Formula; Symmetry; System; Functional; Remark; Electron effective mass [m_0]
C12H12ClCuN4O4S4; P-1; -; r2SCAN+rVV10; -; 12.00
Ge4SSe2Te; P4mm; -; r2SCAN meta-GGA; doubtful: the gap is so narrow that the bands may be inverted; 0.20
alpha-NiMoO4; C2/m; +0.8% biaxial strain in the (001) plane; r2SCAN meta-GGA; doubtful; 1.89
Ag2CaGeCl6; R3; -; DFT-LDA; -; 1.20
C6H10S2; P2_1/c; -1.5% biaxial strain in the (001) plane; r2SCAN+D3(BJ); doubtful; 0.78
CaZn3Te4; Pm; -; r2SCAN meta-GGA; -; 0.13
BaCrSn2Cl8; P-1; -; r2SCAN+U+rVV10; -; 3.90
Cu2BiSbS2F4; Amm2; -; AM05; -; 0.48